Simulation summary

r2SCAN+rVV10 predicts that CoCrS2 [P-4m2] (at 600 K) (remark: metallic, and in good metals electrons carry most of the heat; the lattice part leaves out scattering by electrons, so may be too high) has a lattice thermal conductivity of 10 W/(m K), an isotopically pure lattice thermal conductivity of 10 W/(m K), a lattice thermal conductivity in 100 nm grains of 6.2 W/(m K), a lattice thermal diffusivity of 4.5 mm²/s, an isochoric heat capacity of 2.24 MJ/(m³ K) and a heat capacity weighted anharmonic linewidth percent of frequency of 2.9.